Calculated properties

r2SCAN with HSE06 band edges run on Ni3Si contact on Si (100), with Al segregation (remark: this method failed its lab check) finished: electron Schottky barrier = 0.58 eV, hole Schottky barrier = 0.54 eV
r2SCAN+rVV10 with HSE06 band edges run on Im-3m Cr(100) on Fm-3m GeTe(100) (remark: this method failed a lab check: a barrier's change between two metals on one substrate) finished: electron Schottky barrier = 0.27 eV, hole Schottky barrier = 0.01 eV
r2SCAN with HSE06 band edges run on WGe2 contact on InAlAs2 (001) (remark: this method failed a lab check: a barrier's change between two contacts on one III–V crystal; this method failed a lab check: a barrier's change between two nitrides or other such compounds on Si or Ge) finished: electron Schottky barrier = 0.56 eV, hole Schottky barrier = 0.80 eV
r2SCAN+rVV10 with HSE06 band edges run on PtSe2 (0001) [P-3m1] on top of GaAs (110) [F-43m] (remark: this method failed a lab check: a barrier's change between two metals on one substrate) finished: electron Schottky barrier = 0.84 eV, hole Schottky barrier = 0.47 eV
r²SCAN run on As in place of Si at the interface of PtSi(110) on Si(111), 1.3×10¹⁴ per cm² (remark: a nearly equal site gives another shift; the Fermi level reaches a band edge; an idealized interface; this method failed its lab check) finished: electron injection barrier at the contact = 0.03 eV, Φ_Bp = 0.74 eV
r2SCAN+rVV10 with HSE06 band edges run on Pmmn Cu3Al(100) on Fm-3m CaF2(111) (remark: this method failed a lab check: a barrier's change between two metals on one substrate) finished: electron Schottky barrier = 3.29 eV, hole Schottky barrier = 6.20 eV
r2SCAN+rVV10 with HSE06 band edges run on Tl(0001) on AlN(10−10) (wurtzite structure) finished: electron Schottky barrier = 2.90 eV
r²SCAN run on PtSi(110)/Si0.5Ge0.5(111) interface with Ga substituted for Ge or Si, incorporated dose: 1.25x10^14 at/cm2 (remark: the Fermi level reaches a band edge; an idealized interface; this method failed its lab check) finished: electron injection barrier at the contact = 0.66 eV, Φ_Bp = -0.07 eV
r2SCAN with HSE06 band edges run on Ni2Ga3 contact on AlP (001) (remark: this method failed its lab check) finished: electron Schottky barrier = 0.85 eV, hole Schottky barrier = 1.40 eV
r2SCAN+rVV10 with HSE06 band edges run on Nb3Pt (100) [Pm-3n] on top of InF3 (10-14) [R-3c] (remark: this method failed a lab check: a barrier's change between two metals on one substrate) finished: electron Schottky barrier = 1.16 eV, hole Schottky barrier = 5.28 eV
r2SCAN+rVV10 with HSE06 band edges run on Sr(111) on GaN(11−20) (wurtzite structure) finished: electron Schottky barrier = 1.17 eV
r2SCAN with HSE06 band edges run on Gd on CdS(0001) (remark: this method failed a lab check: a barrier's change between two contacts on one III–V crystal; this method failed a lab check: a barrier's change between two nitrides or other such compounds on Si or Ge; 4f levels left out) finished: electron Schottky barrier = -0.20 eV, hole Schottky barrier = 2.36 eV